Simulation summary

Q: What does r2SCAN+rVV10 shifted to the HSE06 gap give for orthorhombic CsZnAlAs2 (space group Cmme, no. 67)?
A: The calculated onset above band gap is 0.90 eV, the onset of direct absorption at 10 per μm is 2.76 eV, the direct absorption at 589 nm is 0.13 per μm and the efficiency of an ideal solar cell 0.5 μm thick by direct absorption is 9.8 %.

Q: What does r2SCAN+rVV10 give for triclinic C38H30Ge2O2Pt (space group P-1, no. 2)?
A: The field gradient Vzz (Ge) is 3.79 ×10²¹ V/m², the field gradient's asymmetry (Ge) is 0.40, the quadrupole coupling size (Ge) is 18.0 MHz, the highest NQR line (Ge) is 2.96 MHz, the field gradient Vzz (O) is 3.57 ×10²¹ V/m² and the field gradient's asymmetry (O) is 0.26.